Calculated properties

[GGA-PBEsol] CdHg3Se3Te (space group Cm): unit-cell volume = 481.2 Å³, number of formula units Z = 2